Calculated properties

| Compound | Symmetry | Method | Result |
|---|---|---|---|
| LaCeRu₂Sn₂ | Cm, monoclinic | r2SCAN | interband ε2 (0.5 eV) 31; interband ε2 (0.75 eV) 34; interband ε2 (1 eV) 30; interband ε2 (1.25 eV) 26; interband ε2 (1.5 eV) 23; interband ε2 (2 eV) 20 |
| NiPtZnAl | F-43m, cubic | r2SCAN | states at the Fermi level per eV per atom of its element (Ni 3d) 0.71; states at the Fermi level per eV per atom of its element (Pt 5d) 0.30; states at the Fermi level per eV per atom of its element (Zn 3d) 0.010; states at the Fermi level per eV per atom of its element (Al 3p) 0.37 |